DFT results

Ra₂ScSbO₆ (#225)
functional: HSE06
unit cell volume (Z = 4): 573.5 Å³

LaAu₂ZnGe₂ (#164)
functional: HSE06
unit-cell volume (Z = 1): 119.8 Å³
volume per atom: 19.96 Å³

zinc-blende GeC (F-43m)
functional: WC
cell volume V (8 atoms): 96.24 Å³

RhBe3 (P63/mmc)
functional: r²SCAN
unit cell volume: 74.72 Å³
number of atoms in the cell: 8

HgZnO₂ (#160)
functional: r2SCAN+D3(BJ)-ATM
unit cell volume (hexagonal axes): 338.7 Å³
number of formula units Z: 6

Rh₇Ga (#225)
functional: PBEsol
cell volume: 432.4 Å³
number of formula units Z: 4

Y₆Al₂Sn (#71)
functional: r²SCAN
unit cell volume (36 atoms): 1022 Å³

Ag₉Au (#83)
functional: r²SCAN
volume of the conventional unit cell: 173.2 Å³
number of formula units Z: 1